{"compound": "orthorhombic cerium monosilicide (CeSi)", "space_group": "Pnma", "method": "PBEsol", "unit cell volume [Å³]": 178.1, "number of atoms in the cell": 8}
{"compound": "BiSbO4", "space_group": "P1", "method": "r2SCAN", "unit cell volume (12 atoms) [Å³]": 162.9, "volume per atom [Å³]": 13.57}
{"compound": "perovskite lanthanum scandate", "method": "LDA", "unit cell volume [Å³]": 255.6, "number of atoms in the cell": 20, "volume per atom [Å³]": 12.78}
{"compound": "AsPSe3", "space_group": "P3", "method": "r2SCAN", "unit cell volume [Å³]": 506.8, "number of atoms in the cell": 20}
{"compound": "orthorhombic Zn2CdMgO4", "space_group": "Amm2", "method": "r2SCAN", "unit cell volume [Å³]": 215.8, "number of formula units Z": 2}
{"compound": "KF3", "space_group": "R-3m", "method": "r2SCAN+rVV10", "unit cell volume (hexagonal axes) [Å³]": 168.7, "number of formula units Z": 3}
{"compound": "cubic cesium thallium trichloride (CsTlCl3)", "space_group": "Fm-3m", "method": "PET-OMAD-S (machine-learned potential)", "unit cell volume (Z = 8) [Å³]": 1343}
{"compound": "A15 GaMo3", "space_group": "Pm-3n", "method": "r2SCAN", "unit cell volume [Å³]": 120.5, "number of formula units Z": 2}
{"compound": "L21 Co2FeSi", "method": "PBEsol", "unit cell volume [Å³]": 170.5, "number of formula units Z": 4, "volume per atom [Å³]": 10.66}
{"compound": "trigonal FeCo", "space_group": "P-3m1", "method": "MACE-MPA-0 (machine-learned potential)", "unit cell volume (4 atoms) [Å³]": 47.21}
{"compound": "rhombohedral CS14", "space_group": "R-3m", "method": "PET-OMat-S+D3(BJ) (machine-learned potential)", "unit cell volume (hexagonal axes) [Å³]": 1127, "number of formula units Z": 3}
{"compound": "rhombohedral Pd3Ag3Se8", "space_group": "R-3m", "method": "r2SCAN", "unit cell volume (hexagonal axes) [Å³]": 950.9, "number of atoms in the cell": 42}
{"compound": "orthorhombic ScSiSe3", "space_group": "Cmc2_1", "method": "r2SCAN+rVV10", "unit cell volume (Z = 4) [Å³]": 464.4}
{"compound": "orthorhombic NbTa7", "space_group": "Pmmm", "method": "MACE-MPA-0 (machine-learned potential)", "unit cell volume [Å³]": 146.4, "number of formula units Z": 1}
{"compound": "trigonal NbW4HfC6", "space_group": "P3m1", "method": "r2SCAN", "unit cell volume (12 atoms) [Å³]": 130.4}
{"compound": "hexagonal AlAuTi", "space_group": "P6_3/mmc", "method": "r2SCAN", "unit cell volume [Å³]": 98.22, "number of atoms in the cell": 6}
{"compound": "orthorhombic Ti2ZrN3I3", "space_group": "Pmm2", "method": "PBE", "unit cell volume [Å³]": 449.1, "number of atoms in the cell": 18}
{"compound": "Ga2Al3P3Se3", "space_group": "Pmc21", "method": "r2SCANh", "unit cell volume [Å³]": 494.3, "number of atoms in the cell": 22}
{"compound": "orthorhombic NaC3O3", "space_group": "Fddd", "method": "r2SCAN", "unit cell volume (Z = 16) [Å³]": 1277, "volume per atom [Å³]": 11.40}
{"compound": "trigonal Ca3OTe2", "space_group": "P-3m1", "method": "SevenNet-0 (machine-learned potential)", "unit cell volume [Å³]": 155.4, "number of formula units Z": 1, "volume per atom [Å³]": 25.90}
{"compound": "orthorhombic CoFeBaP2", "space_group": "F222", "method": "r2SCAN", "unit cell volume [Å³]": 1058, "number of atoms in the cell": 60, "volume per atom [Å³]": 17.63}
{"compound": "monoclinic InBaKBr4", "space_group": "Cc", "method": "r2SCAN+rVV10", "unit cell volume (Z = 4) [Å³]": 933.5}
{"compound": "parafransoletite (Ca3Be2(HPO4)2(PO4)2·4H2O)", "method": "r2SCAN", "unit cell volume (39 atoms) [Å³]": 381.8, "volume per atom [Å³]": 9.790}
{"compound": "tetragonal Pb3PtSe3Te", "space_group": "P4/mmm", "method": "PET-MAD-S 1.6 (machine-learned potential)", "unit cell volume [Å³]": 220.0, "number of formula units Z": 1}